Simulation summary

Task: estimate the r²SCAN result for LiSn2SeS3 (space group R-3m).
Answer: EFG Vzz (Li) 0.07 ×10²¹ V/m², asymmetry parameter η of the Li EFG tensor 0.00, unsigned quadrupole coupling constant (QCC) of Li 0.070 MHz, highest pure quadrupole resonance frequency of lithium 0.035 MHz, EFG Vzz (Se) -6.70 ×10²¹ V/m² and asymmetry parameter η of the Se EFG tensor 0.00

Q: What does r²SCAN give for Rb2OsF8 (space group Imm2)?
A: The EFG Vzz (Rb) is -6.42 ×10²¹ V/m², the asymmetry parameter η of the Rb EFG tensor is 0.55, the unsigned quadrupole coupling constant (QCC) of Rb is 20.7 MHz and the highest pure quadrupole resonance frequency of rubidium is 10.9 MHz.

Q: What does r²SCAN give for Ba2EuPaO6 (space group P21/c)?
A: The EFG Vzz (Ba) is -8.12 ×10²¹ V/m², the asymmetry parameter η of the Ba EFG tensor is 0.17, the unsigned quadrupole coupling constant (QCC) of Ba is 46.3 MHz and the highest pure quadrupole resonance frequency of barium is 23.3 MHz.

Q: What does r2SCAN+rVV10 give for C6ON4 (space group P2_1/c)?
A: The EFG Vzz (O) is -23.1 ×10²¹ V/m², the asymmetry parameter η of the O EFG tensor is 0.10, the unsigned quadrupole coupling constant (QCC) of O is 14.3 MHz and the highest pure quadrupole resonance frequency of oxygen is 4.27 MHz.

Q: What does r²SCAN give for Sr3Ga2Si2 (space group Immm)?
A: The EFG Vzz (Ga) is 2.73 ×10²¹ V/m², the asymmetry parameter η of the Ga EFG tensor is 0.89, the unsigned quadrupole coupling constant (QCC) of Ga is 11.3 MHz, the highest pure quadrupole resonance frequency of gallium is 6.35 MHz, the EFG Vzz (Si) is -1.60 ×10²¹ V/m² and the asymmetry parameter η of the Si EFG tensor is 0.91.

Q: What does r²SCAN give for SrAl2Cm2O7 (space group I4/mmm)?
A: The EFG Vzz (Sr) is 3.94 ×10²¹ V/m², the asymmetry parameter η of the Sr EFG tensor is 0.00, the unsigned quadrupole coupling constant (QCC) of Sr is 29.1 MHz, the highest pure quadrupole resonance frequency of strontium is 4.85 MHz, the EFG Vzz (Al) is 1.40 ×10²¹ V/m² and the asymmetry parameter η of the Al EFG tensor is 0.00.

Q: What does r2SCAN+U give for Ba3CoO4 (space group C2/c)?
A: The EFG Vzz (Co) is 6.26 ×10²¹ V/m², the asymmetry parameter η of the Co EFG tensor is 0.19, the unsigned quadrupole coupling constant (QCC) of Co is 63.5 MHz and the highest pure quadrupole resonance frequency of cobalt is 13.6 MHz.

Q: What does r²SCAN give for LaCoSiN (space group P4/nmm)?
A: The EFG Vzz (La) is -6.12 ×10²¹ V/m², the asymmetry parameter η of the La EFG tensor is 0.00, the unsigned quadrupole coupling constant (QCC) of La is 30.5 MHz, the highest pure quadrupole resonance frequency of lanthanum is 6.53 MHz, the EFG Vzz (Co) is -1.96 ×10²¹ V/m² and the asymmetry parameter η of the Co EFG tensor is 0.00.

Q: What does r²SCAN give for La6NiRhIr2 (space group R3)?
A: The EFG Vzz (Ni) is -3.22 ×10²¹ V/m², the asymmetry parameter η of the Ni EFG tensor is 0.00, the unsigned quadrupole coupling constant (QCC) of Ni is 12.6 MHz, the highest pure quadrupole resonance frequency of nickel is 6.31 MHz, the EFG Vzz (Rh) is -6.03 ×10²¹ V/m² and the asymmetry parameter η of the Rh EFG tensor is 0.00.

Task: estimate the r²SCAN result for Zn2MnS3 (space group Cc).
Answer: EFG Vzz (Mn) 0.35 ×10²¹ V/m², asymmetry parameter η of the Mn EFG tensor 0.63, unsigned quadrupole coupling constant (QCC) of Mn 2.79 MHz and highest pure quadrupole resonance frequency of manganese 0.785 MHz

Task: estimate the r²SCAN result for Y3O (space group P6_322).
Answer: EFG Vzz (Y) -2.51 ×10²¹ V/m², asymmetry parameter η of the Y EFG tensor 0.40, EFG Vzz (O) -0.28 ×10²¹ V/m², asymmetry parameter η of the O EFG tensor 0.00, unsigned quadrupole coupling constant (QCC) of O 0.174 MHz and highest pure quadrupole resonance frequency of oxygen 0.052 MHz

Task: estimate the r²SCAN result for Zr3N2 (space group P-3m1).
Answer: EFG Vzz (N) -0.09 ×10²¹ V/m², asymmetry parameter η of the N EFG tensor 0.00, unsigned quadrupole coupling constant (QCC) of N 0.045 MHz and highest pure quadrupole resonance frequency of nitrogen 0.034 MHz